Calculated properties

| Formula | Symmetry | Theory | Constant-volume heat capacity at 50 K [J/(mol K)] | Constant-volume heat capacity at 100 K [J/(mol K)] | Constant-volume heat capacity at 200 K [J/(mol K)] | Constant-volume heat capacity at 298 K [J/(mol K)] | Constant-volume heat capacity at 600 K [J/(mol K)] | Constant-volume heat capacity at 1000 K [J/(mol K)] |
|---|---|---|---|---|---|---|---|---|
| rhombohedral Ca2P2Se6 | R-3, no. 148 | r2SCAN+rVV10 | 80 | 151 | 207 | 227 | 243 | 247 |
| rhombohedral La2CoCrO6 | R-3, no. 148 | r2SCAN+U | 30 | 81 | 157 | 196 | 233 | 243 |
| Rb2CoF4 | I4/mmm | r2SCAN+U | 46.9 | 100.8 | 144.9 | 159.6 | 170.8 | 172.9 |
| monoclinic AgVP2S6 | P2/c, no. 13 | r2SCAN+rVV10 | 58 | 119 | 185 | 213 | 239 | 245 |